When monoclinic NiRh<sub>6</sub>Ga (space group C2/m, No. 12) is calculated with r2SCAN with spin–orbit coupling, the orbital magnetic moment of nickel with spins along the b axis is 0.053 μ_B.

When monoclinic Y<sub>4</sub>Ga<sub>2</sub>O<sub>9</sub> (space group P2<sub>1</sub>/c, No. 14) is calculated with r²SCAN, the rms displacement u<sub>rms</sub> of O along [100] at T = 298 K is 0.083 angstrom, the b-axis RMS displacement of O at 298 K is 0.082 angstrom and the r.m.s. amplitude of thermal vibration of O along the c-axis at T = 298 K is 0.090 angstrom.

We ran r2SCAN+rVV10 on Y6AuTe3S2 (space group C2/m) and found that its enthalpy of formation is -1.72 eV/atom.

We ran r2SCAN with spin–orbit coupling on orthorhombic Ni<sub>14</sub>IrCu (space group Amm2, No. 38) and found that its net spin magnetization is 0.71 T.

We ran PBE0 on a F substitutional on O neighboring the O vacancy (F<sub>O</sub>–V<sub>O</sub>) in zircon-type ZrSiO<sub>4</sub> (remark: the host may rearrange around F_O(-1)) and found that its association energy (energy released on pairing) for (F<sub>O</sub>-V<sub>O</sub>)<sup>1-</sup> from F<sub>O</sub><sup>1-</sup> + V<sub>O</sub><sup>0</sup> is 0.38 eV and its association energy (energy released on pairing) for (F<sub>O</sub>-V<sub>O</sub>)<sup>2-</sup> from F<sub>O</sub><sup>1-</sup> + V<sub>O</sub><sup>1-</sup> is 0.50 eV.

When orthorhombic Sc<sub>3</sub>AsSe<sub>6</sub> (space group F222, No. 22) is calculated with r2SCAN+rVV10, the enthalpy of formation is -1.50 eV/atom.

We ran r²SCAN on the (210) surface of ZrVP (space group Pnma) (ending in P over Zr) and found that its mean of the two principal surface stresses (tension positive) is 1.5 N/m.

When a-TaAlNbSiO<sub>x</sub> (Ta:Al:Nb:Si = 61:19:12:8) is calculated with r2SCAN+rVV10 (remark: a learned potential made the glass; this method failed its lab check; its conductivities tend to be low), the thermal conductivity at 300 K from Allen-Feldman theory is 0.663 W/m-K and the thermal diffusivity at 300 K is 0.310 mm²/s.